DFT results

At the rSCAN level, Mo4Cr in P-1 shows a density of states within about 0.4 eV of the Fermi level of 0.658 states/eV per atom.